## Ta$_3$N$_5$ [Cmcm], titanium substituting for tantalum, site 4c at 0 0.2 0.25, in equilibrium with the phases into which the crystal would decompose
r2SCAN with HSE06 band edges results
formation energy E$_f$ of the defect with charge +3 for a Fermi level at the top of the valence band: -0.52 eV
formation energy E$_f$ of the defect with charge +2 for a Fermi level at the top of the valence band: 0.57 eV
formation energy E$_f$ of the defect with charge +1 for a Fermi level at the top of the valence band: 1.92 eV
formation energy E$_f$ of the defect with charge -1 for a Fermi level at the top of the valence band: 2.90 eV
formation energy E$_f$ of the defect with charge -2 for a Fermi level at the top of the valence band: 5.58 eV

## TlHBr$_2$ [I4/mcm]
r2SCAN+rVV10 results
calculated direct band gap: 2.41 eV
calculated SOC-corrected band gap: 2.15 eV

## Y6ZrO12 [R-3]
r2SCAN results
volume per atom: 14 Å³ per atom

## La$_2$AsN [P2/c]
HSE06 results
calculated band gap: 0.7 eV